Simulation summary

crystal, space group, theory, remark, total magnetization per formula unit [Bohr magnetons]
La3CoGa2, "P4/mmm, tetragonal", r²SCAN, -, 0.00
FeCoO2, "P3m1, trigonal", r²SCAN, another spin order may be lower, 7.00
CaGdMg6, "Fm-3m, cubic", r²SCAN, -, 8.70
Eu2O2Se, "P-3m1, trigonal", OFR2, -, 12.00
NaIn7Nb8F48, "R-3, rhombohedral", r²SCAN, -, 0.00
Rb2PbGeCl6, "Pc, monoclinic", r²SCAN, -, 0.00
LiSrCuSiS4, "Pc, monoclinic", r²SCAN, -, 0.00
PdFeZn2, "P4/mmm, tetragonal", r²SCAN, another spin order may be lower, 2.54
B2 CoFe, -, LDA, -, 4.28
CdBeTe2, "I-42d, tetragonal", vdW-DF3-opt2, -, 0.00
ScHfIrCo, "F-43m, cubic", HSE06, -, 1.04
BaIr2Zn, "R-3m, rhombohedral", r²SCAN, the magnetic order is undecided, 0.2
CuTaF8, "C2/m, monoclinic", r²SCAN, the magnetic order is undecided, 2.0
MgCdSi2P4, "I-42m, tetragonal", r²SCAN, -, 0.00
Ti4Te5, "P-1, triclinic", r²SCAN+rVV10, the magnetic order is undecided, 3.97
Gd2LuMg2Si3O11N, "I-4, tetragonal", r²SCAN, the magnetic order is undecided, 0.00